compound, symmetry, functional, conventional cell volume (Z = 4) [Å³], volume per atom [Å³]
cubic NbB₁₂, #225, PET-OMat-S (machine-learned potential), 397.7, 7.648